Within r2SCAN+rVV10, orthorhombic Fr₂Mg₃S₄ in Ibam is found to have a formation energy relative to the convex hull of 0.0 meV/atom, a mass density of 4.21 g cm⁻³ and a formation energy per atom including spin-orbit coupling of -1.609 eV per atom.
Within DFT-r2SCAN, orthorhombic AlCu₄Ti in Cmmm is found to have a softest optical mode frequency at q = 0 (negative if unstable) of 34.05 cm⁻¹.
A missing O atom in orthorhombic Mg₂O₃Zn in Cmc2₁ (4a site at x = 0, y = 0.33, z = 0.89, growth conditions giving the lowest defect formation energy) was studied in r2SCAN with HSE06 band edges (remark: further charges may be stable), where its ΔE_f(q = +2) with the Fermi energy at the VBM equals -2.39 eV, its ΔE_f(q = +1) with the Fermi energy at the VBM equals -0.39 eV and its ΔE_f(q = 0) with the Fermi energy at the VBM equals 1.88 eV.
Interstitial O in cristobalite-type germanium oxide in P4₁2₁2 was studied in r2SCAN with HSE06 band edges, where its N_unpaired (q = +2) equals 2, its N_unpaired (q = +1) equals 1, its N_unpaired (q = 0) equals 0.00, its N_unpaired (q = -1) equals 1 and its N_unpaired (q = -2) equals 0.00.